compound & space group & theory & result \\
\hline
Sr3Mg2Cu2As4 & P-3m1 & r2SCAN meta-GGA & cell volume 257.9 Å³; number of formula units Z 1; volume per atom 23.45 Å³ \\
plutonium dodecaboride & #225 & r2SCAN meta-GGA & unit cell volume 418.1 Å³; number of formula units Z 4 \\
Tl2HgHfTe4 & I-42m & r2SCAN meta-GGA & cell volume 542.7 Å³; number of atoms in the cell 16 \\
TiMoBeGe & P21/m & r2SCAN meta-GGA & unit cell volume 109.0 Å³; number of atoms in the cell 8 \\
Cu$_{5}$AuSn$_{2}$ & #25 & r2SCAN meta-GGA & volume of the unit cell 119.7 Å³; number of atoms in the cell 8; volume per atom 14.96 Å³ \\
Pb$_{3}$SiSe & #156 & DFT (PBE) & unit cell volume (5 atoms) 157.6 Å³ \\
CsFeCl$_{3}$·2H$_{2}$O & #54 & r2SCAN+U & volume of the conventional unit cell (Z = 4) 742.7 Å³ \\
Mg$_{5}$S$_{4}$Te & #87 & PET-OMAD-S (machine-learned potential) & volume of the unit cell (20 atoms) 381.7 Å³ \\
SbGaAlP$_{3}$ & #156 & DFT (PBE) & unit-cell volume 146.7 Å³; number of formula units Z 1 \\
Fr6H2BrCl3 & Cm & r2SCAN+SOC & cell volume 1032 Å³; number of atoms in the cell 24; volume per atom 43.02 Å³ \\
In4NP3 & Cm & GFN1-xTB (tight binding) & cell volume V (Z = 2) 386.7 Å³ \\
Tl4Y7UCl28 & P1 & r2SCAN+rVV10 & unit cell volume 1094 Å³; number of atoms in the cell 40 \\
Nowotny–Juza lithium zinc phosphide & - & HSE06 hybrid DFT & volume of the conventional unit cell 188.3 Å³; number of atoms in the cell 12; volume per atom 15.69 Å³ \\
SrLaAlSnO$_{6}$ & #146 & HSE06 hybrid DFT & volume of the conventional unit cell (hexagonal axes, Z = 3) 359.7 Å³; volume per atom 11.99 Å³ \\
MnPtPdNi & #47 & DFT (PBEsol) & unit cell volume (Z = 1) 52.94 Å³ \\
GeSi$_{3}$O$_{8}$ & #5 & rigid-ion Morse (force field) & cell volume V 347.8 Å³; number of formula units Z 2 \\
K$_{3}$Be$_{2}$F$_{7}$ & #5 & r2SCAN+rVV10 & unit cell volume (Z = 2) 345.6 Å³ \\
Fe$_{4}$O$_{5}$ & #63 & RPBE & volume of the conventional unit cell 369.0 Å³; number of formula units Z 4 \\
TaCu4Au5 & P4/mmm & r2SCAN meta-GGA & unit cell volume (10 atoms) 150.8 Å³ \\
Ga$_{2}$PAs & #46 & MACE-MPA-0 (machine-learned potential) & volume of the conventional unit cell 710.6 Å³; number of formula units Z 8 \\
AcFeN$_{2}$ & #152 & r2SCAN meta-GGA & unit cell volume 190.0 Å³; number of formula units Z 3; volume per atom 15.83 Å³ \\
ThSi2-type BaGe2 & I41/amd & r2SCAN+rVV10 & unit-cell volume 332.2 Å³; number of atoms in the cell 12 \\
SiGe & #166 & r2SCAN meta-GGA & cell volume (hexagonal axes) 256.7 Å³; number of formula units Z 6 \\
TiPdGe & Pnma & r2SCAN meta-GGA & unit-cell volume 186.0 Å³; number of formula units Z 4; volume per atom 15.50 Å³ \\
glaserite-type tripotassium sodium diselenate & #164 & r2SCAN+rVV10 & unit cell volume (14 atoms) 214.9 Å³ \\
Ge$_{5}$O$_{8}$ & #14 & r2SCAN meta-GGA & unit cell volume 296.4 Å³; number of atoms in the cell 26 \\
Ca$_{2}$In & #139 & r2SCAN meta-GGA & cell volume V (Z = 2) 199.5 Å³ \\
LaCuSi & P-6m2 & r2SCAN meta-GGA & volume of the conventional unit cell (3 atoms) 64.20 Å³; volume per atom 21.40 Å³ \\
Pb2Sn2Se3Te & Amm2 & DFT-LDA & volume of the conventional unit cell 428.2 Å³; number of atoms in the cell 16 \\
KInCl4 & I41/a & r2SCAN+rVV10 & unit cell volume 694.0 Å³; number of formula units Z 4 \\
TiSnS$_{2}$Se$_{2}$ & #156 & DFT-LDA & unit cell volume (Z = 1) 130.0 Å³ \\
RbAgCdSe$_{2}$ & #119 & DFT (PBEsol) & volume of the unit cell (Z = 2) 264.4 Å³ \\